Li4MgP2 in R3m by DFT-HSE06 → volume of the conventional unit cell (hexagonal axes) 314.8 Å³, number of atoms in the cell 21
trigonal NbSSe in P3m1 by r2SCAN+D3(BJ) → volume of the conventional unit cell (Z = 3) 186.1 Å³, volume per atom 20.68 Å³
triclinic Ta10Nb3 in P-1 by DFT-PBEsol → volume of the conventional unit cell (13 atoms) 229.3 Å³, volume per atom 17.64 Å³
cubic ScNi4Cu in F-43m by DFT-r2SCAN → volume of the conventional unit cell 294.2 Å³, number of atoms in the cell 24, volume per atom 12.26 Å³
hexagonal VCu3 in P6_3/mmc by DFT-r2SCAN (remark: not the ground state) → volume of the conventional unit cell 99.11 Å³, number of atoms in the cell 8
bixbyite yttria by r2SCANh → volume of the conventional unit cell 1189 Å³, number of formula units Z 16
PdSnBi2 in Cmmm by r2SCAN+SOC → volume of the conventional unit cell 219.8 Å³, number of formula units Z 2
trigonal Pd2RhIn3 in P-3m1 by DFT (LDA) → volume of the conventional unit cell (Z = 1) 98.43 Å³
Pd2Pt2SiGe in Imma by SOGGA → volume of the conventional unit cell 359.8 Å³, number of formula units Z 4
orthorhombic Nb2V10Au3Hg in Pmmm by DFT-r2SCAN → volume of the conventional unit cell 248.6 Å³, number of atoms in the cell 16
orthorhombic WMoPt2 in Pmmm by optPBE-vdW → volume of the conventional unit cell 62.65 Å³, number of formula units Z 1, volume per atom 15.66 Å³
rutile zinc difluoride by DFT-PBE → volume of the conventional unit cell 73.46 Å³, number of atoms in the cell 6, volume per atom 12.24 Å³